compound; symmetry; theory; result
Mn2ZnGe; P4/mmm; r²SCAN; "ΔE_hull 34 meV per atom; cohesive energy 3.08 eV atom⁻¹; DOS at EF 0.33 per eV per atom; unrenormalized Sommerfeld coefficient γ0 3.08 mJ/(mol K²); mass density 7.32 g/cc"
rhombohedral Y₃AgZn₈; R3m, No. 160; r²SCAN; "ΔE_hull 74 meV per atom; cohesive energy 2.57 eV atom⁻¹; DOS at EF 0.44 per eV per atom; unrenormalized Sommerfeld coefficient γ0 12.4 mJ/(mol K²); mass density 6.91 g/cc"
orthorhombic La₂Ir₅P₃; Ibam, No. 72; r²SCAN; "ΔE_hull 20 meV per atom; cohesive energy 6.37 eV atom⁻¹; DOS at EF 0.58 per eV per atom; unrenormalized Sommerfeld coefficient γ0 13.6 mJ/(mol K²); mass density 12.69 g/cc; formation energy with SOC -0.992 eV atom⁻¹"
trigonal LaMg₂Bi₂; P-3m1, No. 164; r2SCAN+rVV10; "ΔE_hull 43 meV per atom; cohesive energy 3.23 eV atom⁻¹; DOS at EF 0.50 per eV per atom; unrenormalized Sommerfeld coefficient γ0 5.90 mJ/(mol K²); mass density 6.60 g/cc; formation energy with SOC -0.615 eV atom⁻¹"